Computed values

| Formula | Symmetry | Functional | Remark | Result |
|---|---|---|---|---|
| Na2TaVSe4 | P-6m2, hexagonal | HISS | doubtful: the gap is so narrow that the bands may be crossed or inverted | calculated band gap Eg 0.08 eV |
| Y3Fe3Bi | P63/m, hexagonal | r2SCAN meta-GGA | - | unsigned quadrupole coupling constant (QCC) of Bi 335 MHz; highest Bi NQR frequency 55.8 MHz |